Au4 Cu2 In3 Pd3 [P3m1]
functional: DFT-r2SCAN
unit cell volume: 231.1 Å³
number of atoms in the cell: 12
volume per atom: 19.26 Å³